DFT results

As measured, Al2Mo3O12 (P21/c) has a standard entropy of 286.6 J/(mol K). At the DFT-r2SCAN level, Al2Mo3O12 in Pbcn shows a S_vib(50 K) of 26 J/(mol K), a S_vib(100 K) of 82 J/(mol K), a S_vib(200 K) of 207 J/(mol K), a S_vib(298 K) of 314 J/(mol K), a S_vib(600 K) of 554 J/(mol K) and a S_vib(1000 K) of 755 J/(mol K).